First-principles data

1. Fe3ScCa2O8 [Cm]: DFT-PBEsol (remark: another spin order may be lower) total spin moment 11.23 μB/formula unit
2. Hf2N [P-3m1]: DFT-r2SCAN net magnetic moment 0.00 μB/formula unit
3. Ni2Y4Si3Ge [Cm]: DFT-HSE06 (remark: another spin order may be lower) magnetic moment 0.84 μB per formula unit
4. Al2La3Ca2Si8 [Immm]: DFT-PBE total magnetization per formula unit 0.00 Bohr magnetons
5. MoCr2Te6 [P3m1]: DFT-r2SCAN total magnetic moment 0.00 μB per formula unit
6. ZnPr2Si [P4/mmm]: PBEsol+SOC (remark: another spin order may be lower) net magnetic moment 4.40 μB per formula unit
7. V3Br7Cl [P3m1]: r2SCAN+U+rVV10 magnetic moment 7.00 μB/formula unit
8. Ni2HfO4 [P1]: r2SCAN+U total magnetization per formula unit 1.3 Bohr magnetons